Simulation summary

When Ba2O2Sb3Sr5 (I4/mmm) is calculated with r2SCAN+rVV10, the states at the Fermi level per eV per atom of its element (Ba 5d) is 1.49, the states at the Fermi level per eV per atom of its element (Sr 4d) is 0.25, the states at the Fermi level per eV per atom of its element (Sb 5s) is 0.008, the states at the Fermi level per eV per atom of its element (Sb 5p) is 0.051 and the states at the Fermi level per eV per atom of its element (O 2p) is 0.014.
When GeSr4Te5 (I4) is calculated with r2SCAN+rVV10, the energy above hull is 57 meV/atom, the cohesive energy is 4.02 eV/atom, the density is 4.96 g/cm³ and the formation energy with spin-orbit coupling is -1.581 eV/atom.
When LaMnGe (lanthanum manganese germanide) (P4/nmm) is calculated with PBEsol, the plasma energy (carriers by spin, each) is 1.1 eV, the states at Fermi level (carriers by spin, each) is 0.22 per eV per atom, the electron phonon coupling lambda (carriers by spin, each) is 0.24 and the transport electron phonon coupling (carriers by spin, each) is 0.25.
We ran r²SCAN on caesium gadolinium sulfate (P-3) and found that its magnetisation is 0.37 T.